Computed values

1. Ti5WO13 (P-1): r²SCAN unit-cell volume (Z = 2) 406.6 Å³, volume per atom 10.70 Å³